* MoZn3 in I4/mmm, spin-orbit: if heavy: r2SCAN with the coupling to phonons Sommerfeld constant from r2SCAN with any spin-orbit coupling correction included 5.51 mJ/(mol K²)